r2SCAN+rVV10 predicts that KNaPaBr6 (P-31c) has a minimum protactinium–bromine bond distance d_min of 2.81 Å, a minimum sodium–bromine bond distance d_min of 2.93 Å and a minimum potassium–bromine bond distance d_min of 3.23 Å.
r2SCAN+rVV10 with HSE06 band edges predicts that Se vacancy in MgZnSe2 (I-42d) (in the growth that favours it most) has a defect formation energy of the +2 charge state for E_F at the valence band edge of -0.63 eV, a defect formation energy of the +1 charge state for E_F at the valence band edge of 1.10 eV, a defect formation energy of the 0 charge state for E_F at the valence band edge of 2.49 eV, a defect formation energy of the -1 charge state for E_F at the valence band edge of 5.36 eV and a defect formation energy of the -2 charge state for E_F at the valence band edge of 8.68 eV.
hybrid DFT (HSE06) gives free carriers (electrons) in KTbGeS4 (P21) a maximum S²σ/τ at 300 K of 8.7 ×10¹⁰ W/(m K² s), a maximum S²σ/τ at 600 K of 17 ×10¹⁰ W/(m K² s) and a maximum S²σ/τ at 900 K of 23 ×10¹⁰ W/(m K² s).
DFT (r2SCAN) gives Ba4MgZn (P4/mmm) a total magnetic moment per atom of 0.00 μ_B/atom.
r2SCAN+rVV10 gives GeS (001) (Pnma) on SrO (100) (Fm-3m) a work of separation of 0.812 J m-2, a shortest interfacial contact distance of 1.87 Å and an interfacial dipole of 2.02 eV.
DFT (r2SCAN) predicts that a calcium dopant on an indium site in melt-quenched amorphous In40O60 (mean over sites) (remark: the same calculation in HSE06 failed its lab check; a learned potential made the glass) has a (0/-1) acceptor level above the valence band of 0.23 eV.
hybrid DFT (HSE06) predicts that Ca2SiO4 (Pbcm) has a calculated E_gap of 6.13 eV.
r2SCAN+U shifted to the HSE06 gap predicts that Fr3MoF6 (Fm-3m) has a static index of refraction (electronic only) of 1.60, an electronic part of the relative permittivity (ε_el) of 2.58, a refractive index at 589 nm of 1.62, an Abbe number (ν_d) of 56, a threshold energy for direct absorption of 1 per micrometer of 5.10 eV and a calculated excess of the optical onset over the energy gap of 2.03 eV.